Simulation summary

KI [Fm-3m], holes / r2SCAN + spin-orbit coupling / thermopower at 600 K for a doping level of 1e+18 cm⁻³ 709 μV/K / thermopower at 600 K for a doping level of 1e+19 cm⁻³ 511 μV/K / thermopower at 600 K for a doping level of 1e+20 cm⁻³ 315 μV/K / thermopower at 600 K for a doping level of 1e+21 cm⁻³ 140 μV/K